Au2SrTe2 (space group I41/amd, no. 141) by r2SCAN+rVV10 -> dNN(Au–Te) 2.59 Å, dNN(Sr–Te) 3.32 Å
Ru2BiYO7 (space group Imma, no. 74) by r²SCAN -> dNN(Ru–O) 1.99 Å, dNN(Y–O) 2.18 Å, dNN(Bi–O) 2.26 Å
NiTi4Zr (space group P4/mmm, no. 123) by r²SCAN -> dNN(Ti–Ni) 2.60 Å, distance between nearest titanium atoms 2.81 Å, distance between nearest zirconium atoms 2.98 Å
Fe2Li3Na3F12 (space group Ia-3d, no. 230) by r2SCAN+U -> dNN(Li–F) 1.84 Å, dNN(Fe–F) 1.94 Å, dNN(Na–F) 2.38 Å
lanthanum vanadate (space group I41/a, no. 88) by r²SCAN -> dNN(V–O) 1.72 Å, dNN(La–O) 2.52 Å
CaSc5Ga6 (space group C2/m) by r²SCAN -> dNN(Sc–Ga) 2.86 Å, dNN(Ca–Ga) 3.03 Å
MnV3Zr2 (space group R-3m, no. 166) by r²SCAN -> dNN(V–Mn) 2.58 Å, dNN(Zr–V) 3.02 Å
Zn3Co (space group I4/mmm, no. 139) by r²SCAN -> dNN(Co–Zn) 2.53 Å, distance between nearest zinc atoms 2.53 Å
PdMg6Li2 (space group P-3m1, no. 164) by r²SCAN -> dNN(Mg–Pd) 2.72 Å, dNN(Li–Mg) 2.76 Å, distance between nearest magnesium atoms 2.89 Å
BiSmO3 (space group C2/m, no. 12) by r²SCAN -> dNN(Bi–O) 2.17 Å, dNN(Sm–O) 2.36 Å
Y3C2 (space group R-3c, no. 167) by r²SCAN -> dNN(Y–C) 2.49 Å
La6CBi3 (space group P21/c, no. 14) by r2SCAN+rVV10 -> dNN(La–C) 2.62 Å, dNN(La–Bi) 3.20 Å